Calculated properties

C₄H₈F₄MoN₂O₄Zn (P3₁21) | r2SCAN+rVV10 | NN Zn–F separation 2.06 Å
AlGa₃Sc₂ (Fmmm) | r2SCAN | NN Ga–Al separation 2.49 Å | NN Ga–Ga separation 2.49 Å | NN Sc–Ga separation 2.97 Å | NN Sc–Al separation 2.98 Å
AgFe₂Pt₃ (P4/mmm) | r2SCAN | NN Fe–Pt separation 2.63 Å | NN Ag–Ag separation 2.78 Å
KPbRbZn (Amm2) | r2SCAN | NN Zn–Pb separation 2.65 Å | NN K–K separation 3.79 Å | NN Rb–Rb separation 3.81 Å